Formula  Space group  System  Method  Remark  Result  measured
SnInTe  R-3m  -  Boltzmann equation in r2SCAN+rVV10  -  share of the lattice thermal conductivity that is tunnelling between modes at 300 K by the Boltzmann equation in r2SCAN 0.78 %; mean width of the phonons, as a share of their frequency, in r2SCAN at 300 K 1.2 %  -
YAu2P2  I41/amd  -  the learned potential PET-MAD, at its own relaxed structure and not DFT's  -  volume in a learned potential, at its own relaxed structure 20.78 Å³ per atom; formation energy in a learned potential, at its own relaxed structures -0.598 eV per atom; energy above rivals in a learned potential, at its own relaxed structures 221 meV per atom  -
PbSr2Se3  Immm  -  r2SCAN+rVV10  -  electron density of states mass 0.98 m_e; effective density of conduction states at 300 K 2.4e+19 per cm³; distance to the next conduction band 0.97 eV; hole mass 0.47 m_e; hole density of states mass 2.4 m_e; effective density of valence states at 300 K 9.4e+19 per cm³  -
Os2ThP2(01-11) slab  P3221  -  r2SCAN  -  surface energy 1.85 J/m²  -
Ti2N/AlN(10-10) metal-semiconductor junction  -  -  r2SCAN with HSE06 band edges  this method failed its lab check  electron barrier 2.63 eV; hole barrier 2.97 eV  -
AlTiSb  I4/mmm  -  r2SCAN  -  plasma frequency 3.79 eV; rms Fermi velocity 5.64 ×10⁵ m/s; resistivity times mean free path 20.4 ×10⁻¹⁶ Ω m²; lowest plasma frequency 2.05 eV; highest plasma frequency 4.41 eV; resistivity times mean free path along best axis 15.1 ×10⁻¹⁶ Ω m²  -
Ga2ZnMgBa  F222  -  vdW-DF2  doubtful: it includes the strain energy of another functional's geometry  formation energy -0.34 eV per atom  -
CaMg2Sb2  P-3m1  -  r2SCAN+SOC  The undoped crystal's own electrons and holes change the coefficient by 10 μV/K or more up to 10¹⁸ per cm³ at 900 K, and the second set's often at heavier doping and lower temperature too. Those values hang on the gap, and on giving electrons and holes the same relaxation time. r2SCAN usually makes a gap too narrow. HSE06 gives these bands a gap of 1.14 eV  undoped Seebeck coefficient (600 K) -146 μV/K; undoped Seebeck coefficient (900 K) -150 μV/K  -
η-AuSn4  Ccce  -  PBEsol+SOC  -  resistivity rise at 300 K 0.34 % per K; resistivity at 77 K 6.8 μΩ cm; resistivity of 8nm wire along best of three axes at 300 K 43 μΩ cm; current weighted mean free path at 300 K 5.4 nm; Drude lifetime at 300 K 5.9 fs; electronic thermal conductivity by Wiedemann Franz at 300 K 24 W/(m K)  -
AlAuCuZr  P-6m2  -  r2SCAN  -  quadrupole coupling size (Al) 9.24 MHz; highest NQR line (Al) 2.77 MHz  -
Cu5Pt6Ti  Cmmm  -  r2SCAN  -  colour CIELAB (L*) 83; colour CIELAB (a*) -1; colour CIELAB (b*) 0.00; colour CIELAB (C*) 1  -
FeRh2Sb  I4/mmm  -  r2SCAN+SOC  -  spin magnetisation 0.70 T  FeRh2Sb (phase not stated): saturation moment per atom 0.7 μB (77 K, in 7 kOe)
LaPt3AuB  P6/mmm  -  r2SCAN  -  shear modulus 54.7 GPa; Young's modulus 148 GPa; Poisson ratio 0.36; density 15 g/cm³; hydrostatic bulk modulus 170 GPa; universal anisotropy index 1.1  -
Zr4BN3  Pm-3m  -  PBEsol  -  volume 12.3 Å³ per atom  -
Pd2NiB  Pmma  -  r2SCAN  -  states at the Fermi level 0.44 per eV per atom  -
GaCeTe2  P21/m  -  r2SCAN+rVV10  -  field gradient Vzz (Ga) -9.87 ×10²¹ V/m²; field gradient's asymmetry (Ga) 0.34; quadrupole coupling size (Ga) 40.8 MHz; highest NQR line (Ga) 20.8 MHz  -
RuN3F2  P-1  start: r²SCAN  G0W0@r2SCAN  -  least direct gap by G0W0 from r2SCAN 4.41 eV; excess of the least direct gap over the band gap by G0W0 from r2SCAN 0.00 eV  -
MnY2BaS5  I4/mcm  -  r2SCAN  -  field gradient Vzz (Ba) -4.10 ×10²¹ V/m²; field gradient's asymmetry (Ba) 0.00; quadrupole coupling size (Ba) 23.4 MHz; highest NQR line (Ba) 11.7 MHz; field gradient Vzz (Y) 1.24 ×10²¹ V/m²; field gradient's asymmetry (Y) 0.55  -
Sn2AuCu2  P3m1  3 GPa  PET-OMat-S (machine-learned potential)  without LO-TO splitting  highest zone-center phonon 195 cm⁻¹  -
La2MgCo2  Immm  -  r2SCAN  -  quadrupole coupling size (Mg) 9.20 MHz; highest NQR line (Mg) 2.64 MHz; field gradient Vzz (Co) 1.25 ×10²¹ V/m²; field gradient's asymmetry (Co) 0.40; quadrupole coupling size (Co) 12.7 MHz; highest NQR line (Co) 2.67 MHz  -
TaNb5C3  R3  neutral Nb vacancy (site 2 of 3), 36-atom cell  HSE06  -  density of states within about 0.4 eV of the Fermi level 0.368 states/eV per atom  -
MgEuF4  Cmcm  -  r2SCAN  -  bulk over shear modulus 1.73; longitudinal sound speed 4.37 km/s; transverse sound speed 2.50 km/s; mean sound speed 2.77 km/s; Debye temperature 348 K; minimum lattice thermal conductivity 0.92 W/(m K)  -
InSc5Ge2  I4/mcm  -  r2SCAN  -  mean Bader charge (Sc) 1.36 e; mean Bader charge (In) -2.46 e; mean Bader charge (Ge) -2.08 e  -
defect pyrochlore TcPbO3  -  -  r2SCAN  -  sizes of spin moments (with spin-orbit coupling, Tc) 1.44 μB; net spin moment (with spin-orbit coupling) 2.50 μB per formula unit  -
ZrInCuS3  Cmcm  -  HSE06+SOC  -  undoped conductivity over relaxation time (a, 600 K) 0.00020 ×10¹⁸ per Ω m s; undoped conductivity over relaxation time (a, 900 K) 0.016 ×10¹⁸ per Ω m s; undoped conductivity over relaxation time (b, 600 K) 0.00011 ×10¹⁸ per Ω m s; undoped conductivity over relaxation time (b, 900 K) 0.0080 ×10¹⁸ per Ω m s; undoped conductivity over relaxation time (c, 600 K) 0.00013 ×10¹⁸ per Ω m s; undoped conductivity over relaxation time (c, 900 K) 0.0089 ×10¹⁸ per Ω m s  -
InZr2B2  Cmmm  -  r2SCAN  -  field gradient Vzz (Zr) 4.73 ×10²¹ V/m²; field gradient's asymmetry (Zr) 0.50; quadrupole coupling size (Zr) 20.1 MHz; highest NQR line (Zr) 5.78 MHz; field gradient Vzz (In) -4.38 ×10²¹ V/m²; field gradient's asymmetry (In) 0.43  -
Ca2GeSiN4  I-4  antisite Ca on the Ge sublattice  r2SCAN with HSE06 band edges  -  unpaired electrons (charge +4) 2; unpaired electrons (charge +3) 1; unpaired electrons (charge +1) 3; unpaired electrons (charge 0) 2; unpaired electrons (charge -1) 1; unpaired electrons (charge -2) 0.00  -
monoclinic CrI3  -  -  r2SCAN+U+rVV10  -  hole mass within layers 1.6 m_e; hole density of states mass 1.3 m_e; effective density of valence states at 300 K 3.6e+19 per cm³; distance to the next valence band of its spin 0.00 eV; distance to the valence top of the other spin 0.16 eV  -
Zn2OSe  P3m1  1 GPa  MACE-MPA-0 (machine-learned potential)  without LO-TO splitting  highest zone-center phonon 436 cm⁻¹  -
Ti4Ni2N  Fd-3m  -  r2SCAN  -  interband ε2 (0.5 eV) 71; interband ε2 (0.75 eV) 52; interband ε2 (1 eV) 28; interband ε2 (1.25 eV) 28; interband ε2 (1.5 eV) 22; interband ε2 (2 eV) 17  -
Ti3Rh4Al8  Fm-3m  -  r2SCAN  -  states at the Fermi level per eV per atom of its element (Ti 3d) 0.83; states at the Fermi level per eV per atom of its element (Rh 4d) 0.26; states at the Fermi level per eV per atom of its element (Al 3p) 0.16  -
LiIBr2  P63/mmc  +2% axial strain in the [1-100] direction  HSE06  -  theoretical smallest direct gap 1.780 eV  -